Calculated properties

Q: What does Stillinger-Weber (force field) give for Cd2Zn3S4Te (R3m, rhombohedral)?
A: The unit cell volume (hexagonal axes) is 699.8 Å³ and the number of formula units Z is 3.

Q: What does GGA-PBEsol give for MgFeF4 (Cmmm)?
A: The unit cell volume (12 atoms) is 137.7 Å³.